Computed values

We ran PBEsol on NbTaSnS4O2 [#8] (remark: doubtful: the cell and its end members may not have kept one structure) and found that its formation energy referenced to the Cm phases of SnTaNbO6 and SnTaNbS6 is -48.12 meV atom⁻¹.